1. monoclinic Pd5CoSi2 [P2_1/m], double counting: fixed, bands: r2scan, kelvin: 600: r2SCAN+DMFT at 600 K with a fixed double counting relative DMFT spectral weight of the magnetic ions at the poorer gap edge (taken as 0 for no gap or a gap set by a wide band) 0.00 %
2. orthorhombic Hg3BeS2Se2 [Fmm2]: TM calculated band gap 0.42 eV
3. rhombohedral Ge3La2S6 [R3m]: r2SCAN+rVV10 mass per unit volume 4.223 g/cm³, mean distance to the closest neighbouring atom 2.660 Å, unit-cell parameter a 3.944 Å, lattice parameter c 60.26 Å, ⟨d_NN⟩ (La site, 6-fold coordination) 2.867 Å
4. amorphous Mo44B26Zn18Al12: DFT-r2SCAN (remark: a learned potential made the glass) harmonic specific heat at 500 K 0.386 kJ/(kg K), harmonic specific heat at 600 K 0.394 kJ/(kg K)
5. orthorhombic Sr3Na4As4 [Immm]: r2SCAN+rVV10 energy above hull (E_hull) 61 meV/atom, cohesive energy 2.97 eV per atom, mass per unit volume 3.88 g/cm³
6. orthorhombic GaNi4Y [Cmmm]: DFT-r2SCAN colour parameter L* 83, CIELAB a* (+ red, − green) -2, b* (CIELAB color) 6, C* value in CIELAB color space 6
7. monoclinic OsSb2O7 [Pc]: r2SCAN+rVV10 V/N 12.0 Å^3/atom
8. cubic Ru7Y4Ge6 [Im-3m]: DFT-r2SCAN reflectance at 450 nm 51 %, reflectance at 550 nm 53 %, reflectance at 633 nm 57 %, reflectance at 650 nm 57 %
9. claudetite I (As2O3): r2SCAN and r2SCAN+rVV10 high-frequency dielectric constant ε_∞ 3.82, ionic part of the relative permittivity 3.48, refractive index 1.95, linear birefringence 0.122, R (below E_g) 0.104, electronic dipole polarizability 8.85 Å³ per formula unit; vs measured: refractive index = 1.92 (claudetite), size of the birefringence = 0.14 (claudetite, greatest minus least index)
10. monoclinic SnCe2Rb3S6 [C2/m]: r2SCAN+rVV10 B_0 43 GPa
11. (11-20)-oriented hexagonal InPd2Sr surface [P6_3/mmc], 9.2 Å film: DFT-r2SCAN workfunction 3.54 eV
12. monoclinic Ga3Rh2Mg2 [C2/m]: DFT-r2SCAN plasma frequency ω_p 4.63 eV, RMS Fermi velocity 6.61 ×10⁵ m/s, ρ_0λ product 16.0 ×10⁻¹⁶ Ω m², ω_p,min 3.53 eV, maximum plasma energy ħω_p 5.17 eV, resistivity–mean free path product along the best axis 13.2 ×10⁻¹⁶ Ω m²
13. tetragonal Cu3GdBa2O6 [P4/mmm], gap: own, wavelength: 428, period: 117, width: 35, height: 176: Meep, on r2SCAN+U WGP ER (λ = 428 nm) 3.8 dB, optical transmission through the wire-grid polarizer (WGP) at 428 nm 86 %
14. tetragonal CdMgS2 [I-42d]: DFT-PBEsol lowest zone-centre optic mode frequency (negative when imaginary) 64.55 1/cm, mean electronic dielectric constant ε_∞ 5.032, zero-frequency electronic refractive index (directional average) 2.243, Δn (n_e − n_o) 0.003
15. tetragonal BiMgCa [I4/mmm]: r2SCAN+rVV10 second-order elastic constant C11 81.3 GPa, second-order elastic constant C12 34.7 GPa, second-order elastic constant C13 15.7 GPa, second-order elastic constant C33 90.0 GPa, second-order elastic constant C44 22.7 GPa, second-order elastic constant C66 42.5 GPa
16. tetragonal ReMo [P4_2/mmc]: DFT-r2SCAN B_0 326 GPa
17. amorphous ZrO2 on GaN(0001): r2SCAN with dielectric-dependent hybrid r2SCAN band edges (remark: a learned potential made the glass; this method failed its lab check) VBO (GaN − ZrO2) 1.08 eV, internal photoemission threshold 4.79 eV; vs measured: the interface of GaN with ZrO2: valence band offset = 1 eV (GaN's edge is the higher, film, ZrO2 by atomic layer deposition, XPS)
18. Pt6InGe [P4/mmm]: SevenNet-0 (machine-learned potential) lowest zone-centre optic mode frequency (negative when imaginary) 28.70 1/cm
19. triclinic Tl3SbS4 [P-1], free carriers (electrons): r2SCAN with spin–orbit coupling S (900 K, doping 1e+18 cm⁻³) -608 μV K⁻¹, S (900 K, doping 1e+19 cm⁻³) -411 μV K⁻¹, S (900 K, doping 1e+20 cm⁻³) -225 μV K⁻¹, S (900 K, doping 1e+21 cm⁻³) -82 μV K⁻¹
20. trigonal AlGaAg2O4 [P-3m1], point defect H(i): r2SCAN with HSE06 band edges (remark: further charges may be stable) (1+/1-) CTL above the VBM 2.30 eV, (1+/1-) CTL below the CBM 0.12 eV
21. monoclinic MoHfO4 [C2/m]: DFT-HSE06 magnitude of the largest Mo magnetic moment within atomic spheres 1.13 μB
22. tetragonal Mg2TiCN4 [I-4m2]: r2SCAN+rVV10 mass per unit volume 2.68 g/cm³, formation energy with respect to competing phases 163 meV/atom, cohesive energy 5.48 eV per atom
23. tetragonal Sn8AgLa2 [P4/mmm]: DFT-r2SCAN unscreened intraband plasma energy 5.00 eV, minimum Drude plasma frequency over polarization directions 4.66 eV, lowest bulk plasmon energy 13.08 eV, quasi-static Q_LSPR (−ε_1/ε_2) at 633 nm 1.1, opaque-surface solar absorptance α_sol 24 %, T_lum (film thickness 10 nm) 22 %
24. monoclinic MnBi2Br8 [C2/m]: r2SCAN+U+rVV10 V/N 30.1 Å^3/atom
25. tetragonal Ga8CoY2 [P4/mmm]: DFT-r2SCAN V/N 17.7 Å^3/atom
26. BaMo0.2Zr0.8(PO4)2 [C2/m], random substitutional alloy: r2SCAN+U mean nearest-neighbour Mo–O distance 2.03 Å, mean nearest-neighbour Zr–O distance 2.08 Å
27. tetragonal Zn2AgPd9 [P4/mmm]: DFT-r2SCAN density of states at the Fermi level 0.94 per eV per atom
28. monoclinic Al2CaSrO5 [Cm]: DFT-r2SCAN (remark: doubtful) m_h* (harmonic average over directions) 1.375 m0
29. Y2RhIr4B4 [Fmmm]: DFT-r2SCAN reflectance at 450 nm 47 %, reflectance at 550 nm 51 %, reflectance at 633 nm 50 %, reflectance at 650 nm 50 %
30. (01-18)-oriented rhombohedral Ti2BN surface [R-3m]: DFT-r2SCAN surface energy per unit area 2.08 J/m^2
31. monoclinic Y3LaCa4Te7S [Cm], far pair: DFT-r2SCAN unit-cell parameter a 15.15 Å, cell length b 8.762 Å, lattice parameter c 15.35 Å, d_min(S–S) 7.617 Å
32. rhombohedral YbRbO2 [R-3m], at 600 K: DFT-r2SCAN lattice thermal conductivity (κ_l) along [100] 4.9 W/(m·K), phonon thermal conductivity along b 4.9 W/(m·K), κ_lat (c axis) 2.4 W/(m·K)